Computed values

formula	space group	system	functional	remark	result
Co3Te2Se2	C2/m	-	r2SCAN	-	average QTAIM atomic volume of Co 11.3 Å^3; average QTAIM atomic volume of Te 25.9 Å^3; average QTAIM atomic volume of Se 22.5 Å^3
TaMoCN	Pmm2	-	PET-OMat-S (machine-learned potential)	-	lowest zone-center optical phonon frequency (negative if imaginary) 199.6 cm-1
Na4PaNp3Se8	R-3m	-	r²SCAN+rVV10	-	dNN(Pa–Se) 2.90 Å; dNN(Np–Se) 2.93 Å; dNN(Na–Se) 3.00 Å
Sr2PtO4	Cmmm	-	rMS-RPBEl	-	orientationally averaged effective hole mass (harmonic average) 1.579 mₑ
Ca4In2N	I4_1/amd	-	r²SCAN + spin-orbit coupling	The undoped crystal's own electrons and holes change the coefficient by 10 μV/K or more up to 10²⁰ per cm³ at 300 K, up to 10²¹ at 600 K and up to 10²¹ at 900 K, and the second set's often at heavier doping and lower temperature too. Those values hang on the overlap, and on giving electrons and holes the same relaxation time. r2SCAN can close a real gap. HSE06 gives these bands no gap	electrical conductivity per relaxation time σ/τ of the undoped material at room temperature 130 ×10¹⁸ per Ω m s; electrical conductivity per relaxation time σ/τ of the undoped material at 600 K 130 ×10¹⁸ per Ω m s; electrical conductivity per relaxation time σ/τ of the undoped material at 900 K 130 ×10¹⁸ per Ω m s
AlInSSe2	Cc	-	PET-OMAD-S (machine-learned potential)	-	polycrystalline shear wave velocity 1.954 km/s; Debye temperature ΘD from the average sound velocity 217.8 K
La2Ti4O11	C2/c	-	r2SCAN	-	46 component of the elastic stiffness tensor in Voigt notation -0.9 GPa
YSeF	P4/nmm	-	RPA@r²SCAN	-	formation energy -3.2 eV per atom
CoCrSe4	P2/m	-	r²SCAN+rVV10	-	electric field gradient Vzz at Co 2.13 ×10²¹ V/m²; electric field gradient asymmetry η at the cobalt nucleus 0.72; unsigned quadrupole coupling constant (QCC) of Co 21.6 MHz; maximum cobalt nuclear quadrupole resonance (NQR) frequency 4.38 MHz; electric field gradient Vzz at Cr -0.63 ×10²¹ V/m²; electric field gradient asymmetry η at the chromium nucleus 0.74
Na3OCl	Pm-3m	substitutional Se on the Cl site (Se_Cl)	r²SCAN with HSE06 band edges	further charges may be stable	photoluminescence linewidth at room temperature for recombination of a conduction-band electron with the defect in charge state 0 0.56 eV
Y2Pd3Ga4	Cmce	-	r2SCAN	-	real part of the dielectric function at 633 nm -9.2; absorptive part ε2 of the complex permittivity for 633 nm light 13
Y6Al11GeN18	P1	-	r²SCANh	-	computed band gap with SOC 1.48 eV; ρ 4.28 g/cm^3; signed distance to the hull of all other phases (positive above) 142 meV/atom
ZnSiAs2(100) with a TiSi2(010) [Cmcm] overlayer	-	-	r²SCAN+rVV10	this method failed a lab check: work of separation	ideal work of separation 1.60 J m⁻²
Ba2Pd4CuSn3	P-4m2	-	r2SCAN	-	reflectivity at 450 nm 41 %; reflectivity at 550 nm 52 %; reflectivity at 633 nm 56 %; reflectivity at 650 nm 58 %
Ca2Pt3O8	R-3m	at 600 kelvin	r2SCAN	-	cubic anharmonic force as a percentage of the harmonic force at classical thermal displacements 19; four-phonon percentage of the total scattering rate of heat-carrying phonons 6; percentage of κ_lat carried by phonon coherences 3
In5ScN6	Pmm2	-	HSE06	-	computed energy band gap 1.2 eV
RbLiMnTe2	I-4m2	-	HSE06	-	computed energy band gap 2.8 eV
In2GaAsSb2	P-4m2	8 GPa	r2SCAN	-	a-axis length 4.256 Å; length of lattice vector c 18.10 Å; ρ 6.257 g/cm^3; avg. NN distance rNN 2.575 Å; shortest center-to-vertex distance in the Ga coordination polyhedron 2.562 Å; distance from gallium to the furthest atom in its first coordination sphere 2.570 Å
Ba2Y2Ag2S2Te3Se	Cm	-	PET-OMAD-S (machine-learned potential)	-	polycrystalline shear modulus in the Voigt-Reuss-Hill approximation 27.18 GPa; Hill-averaged Young's modulus 68.14 GPa; highest Γ-point phonon frequency of the simulation cell 248.7 cm-1; energy relative to the composition-weighted average of BaYAgSSe2 and BaYAgSTe2 in their Cmcm forms 3.268 meV/atom; Poisson's ratio νH in the Hill approximation 0.253; longitudinal sound velocity vl (polycrystalline) 3.686 km/s
LuNi4Au	F-43m	-	r2SCAN	-	net spin moment 0.2 μB/atom
La4Rh2Br3	P-3m1	-	r²SCAN+D4	-	net spin moment 0.0 μB/atom
Mg4ZnO5	C2/m	-	r²SCAN+rVV10	-	rigidity modulus 122 GPa; Young's modulus 298 GPa
La2Y2Ge2N	I4/mmm	-	r2SCAN	-	mean Bader effective charge QB of La 1.44 e; mean Bader effective charge QB of Y 1.69 e; mean Bader effective charge QB of Ge -2.15 e; mean Bader effective charge QB of N -1.95 e
Ag2AuSiSe4	I-42m	-	r²SCAN+rVV10	-	DOS at the Fermi level (SOC included) 0.83 per eV per atom
(011) LaY7O12 surface	C2/c	outermost layer 3 O, subsurface 6 O, from the bulk band edges	r2SCAN	-	surface electron affinity 1.4 eV
Bi4Te5S	Cm	-	r²SCAN and r²SCAN+rVV10	-	electronic contribution to the dielectric constant 22.2; lattice contribution to the permittivity ε_latt 60.0; n 4.72; optical birefringence 1.000; reflectivity below the band gap 0.423; electronic polarizability αe 70.3 Å³ per formula unit
ScTaF8	P-1	-	r²SCAN+rVV10	-	ρ 5.42 g/cm^3; cohesive energy 5.78 eV per atom
Na3Mn2PuSe6	C2/m	-	r2SCAN	-	μ0M 0.54 T; Fermi-level spin polarization 100 %
CsPO2S	P21/c	-	HSE06	-	computed Eg^dir 5.58 eV; computed band gap with SOC 5.58 eV
LaCo3Si7	R-3c	-	r2SCAN	-	rigidity modulus 115 GPa; Young's modulus 275 GPa; transverse contraction ratio 0.20; ρ 5.56 g/cm^3; bulk modulus 151 GPa; elastic anisotropy (universal index) 0.09
YCuS2	Pnma	substitutional Zr on the Y site (Zr_Y), at the chemical potential limit most favorable to the defect	r²SCAN with HSE06 band edges	-	defect formation energy at mid-gap 0.54 eV
RbBiSe2	R-3m	-	r2SCAN	-	atomic volume 32 Å³/atom